Computed values

Crystal  Symmetry  Method  Calculated difference between the lowest direct and fundamental band gaps (E_dir − E_g) in DD-RSH-CAM [eV]
FrLaO2  P63/mmc, No. 194  DD-RSH-CAM with spin-orbit coupling  0.00
Na5PS4Cl2  Amm2, No. 38  DD-RSH-CAM  0.03
CaGa2Se2Br2  P3m1  DD-RSH-CAM with spin-orbit coupling  0.01
ZnInPS  I212121, No. 24  DD-RSH-CAM with spin-orbit coupling  0.00